First-principles data

Compound  Space group  Method  Result
Zr₂CaPbO₆  P4/mmm  r²SCAN  unit cell volume (10 atoms) 141.3 Å³
Pt₂Pd₄Ge₃  Amm2  PBEsol  unit cell volume 269.1 Å³; number of atoms in the cell 18
Te  P3₁21  rVV10  volume of the conventional unit cell (3 atoms) 106.6 Å³; volume per atom 35.54 Å³
InNa  Pmmn  MACE-MPA-0 (machine-learned potential)  conventional cell volume 112.1 Å³; number of formula units Z 2